MACE-MPA-0+D3(BJ) (machine-learned potential) gives orthorhombic YGeNO2 [No. 74] a unit cell volume of 216.7 Å³, a number of atoms in the cell of 20 and a volume per atom of 10.83 Å³. DFT-PBEsol predicts that orthorhombic Cr2Ru3Rh3Cd4 [No. 47] has a cell volume V (Z = 1) of 178.3 Å³ and a volume per atom of 14.86 Å³. MACE-MPA-0 (machine-learned potential) gives rhombohedral HgB2GeO6 [No. 148] a unit cell volume (hexagonal axes) of 313.6 Å³, a number of atoms in the cell of 30 and a volume per atom of 10.45 Å³. PET-OMat-S (machine-learned potential) predicts that rhombohedral FeCo3Ni4 [No. 160] has a unit cell volume (hexagonal axes) of 261.6 Å³ and a number of formula units Z of 3. MACE-MPA-0 (machine-learned potential) predicts that rhombohedral La5LuO9 [No. 146] has a volume of the conventional unit cell (hexagonal axes, 45 atoms) of 717.6 Å³. PET-MAD-S 1.6 (machine-learned potential) predicts that monoclinic VP4 [No. 15] has a cell volume (Z = 4) of 313.9 Å³ and a volume per atom of 15.69 Å³. DFT (r2SCAN) predicts that tetragonal Hf2GeSiO8 [No. 82] has a cell volume V of 240.0 Å³, a number of formula units Z of 2 and a volume per atom of 10.00 Å³. r2SCAN+U predicts that Cu2VO3(AsO4) [Cm] has a unit cell volume (Z = 2) of 273.2 Å³. DFT-PBEsol gives orthorhombic Li4TeSeO8 [No. 38] a unit cell volume (28 atoms) of 320.2 Å³. rVV10 gives CeRhIn5 [P4/mmm] a cell volume of 172.3 Å³ and a number of atoms in the cell of 7. hybrid DFT (HSE06) predicts that orthorhombic CsRbCd2SbAs [No. 44] has a cell volume of 814.7 Å³ and a number of formula units Z of 4. SCAN gives orthorhombic Ag2CrO4 [No. 62] a cell volume (28 atoms) of 380.0 Å³. MACE-MPA-0 (machine-learned potential) predicts that trigonal TaCo2Cu [No. 156] has a volume of the conventional unit cell (4 atoms) of 52.90 Å³ and a volume per atom of 13.23 Å³. r2SCAN+D3(BJ) gives monoclinic LiSbO2 [No. 11] a unit cell volume (Z = 2) of 110.7 Å³ and a volume per atom of 13.84 Å³. DFT-PBE predicts that Tm3ScO6 [R-3] has a volume of the unit cell (hexagonal axes, 60 atoms) of 825.0 Å³. DFT (r2SCAN) gives cubic Ta3NiAl2N [No. 227] a unit cell volume of 1520 Å³ and a number of formula units Z of 16. DFT (r2SCAN) predicts that NbCrMo4 [Cmmm] has a volume of the conventional unit cell (12 atoms) of 183.7 Å³. r2SCAN+rVV10 gives monoclinic ZnGaAsTe [No. 9] a volume of the conventional unit cell (Z = 4) of 404.5 Å³. DFT (r2SCAN) gives tetragonal La3ZnGa2 [No. 123] a unit-cell volume (Z = 1) of 160.7 Å³. PET-OMat-S (machine-learned potential) predicts that IrCo4Pt [P-3m1] has a unit cell volume of 75.70 Å³ and a number of formula units Z of 1. hybrid DFT (HSE06) predicts that monoclinic Cd2SeS [No. 12] has a conventional cell volume of 347.0 Å³ and a number of formula units Z of 4. DFT-PBEsol gives trigonal ordered Cd0.5Mg0.5S [No. 156] a unit cell volume of 189.3 Å³, a number of atoms in the cell of 8 and a volume per atom of 23.67 Å³. DFT (r2SCAN) gives orthorhombic Hf3RhCo2 [No. 65] a unit-cell volume of 190.8 Å³, a number of formula units Z of 2 and a volume per atom of 15.90 Å³. DFT-PBE predicts that trigonal NaGe2 [No. 164] has a cell volume of 73.40 Å³ and a number of formula units Z of 1. r2SCAN+rVV10 predicts that tetragonal Rb3RhCl7 [No. 127] has a conventional cell volume (Z = 2) of 624.1 Å³. r2SCAN+rVV10 gives CsTaCl6 [F-43m] a volume of the unit cell of 1036 Å³, a number of atoms in the cell of 32 and a volume per atom of 32.36 Å³. hybrid DFT (HSE06) gives monoclinic NaP3O8 [No. 12] a unit cell volume of 274.8 Å³ and a number of atoms in the cell of 24. DFT (r2SCAN) predicts that pyrite-type PtSb2 [Pa-3] has a volume of the conventional unit cell of 275.1 Å³ and a number of atoms in the cell of 12. DFT (r2SCAN) gives tetragonal SrGa2Te4 [No. 97] a unit-cell volume of 470.7 Å³ and a number of atoms in the cell of 14. r2SCAN+rVV10 predicts that tetragonal ordered MgTe0.8S0.2 [No. 82] has a unit cell volume of 616.4 Å³ and a number of atoms in the cell of 20. PET-OMat-S (machine-learned potential) gives cubic Sc4Au4Sn3Ge [No. 215] a cell volume (12 atoms) of 269.4 Å³. PET-OMAD-S (machine-learned potential) predicts that ZnGeSb [P-3m1] has a volume of the conventional unit cell (6 atoms) of 155.8 Å³ and a volume per atom of 25.97 Å³.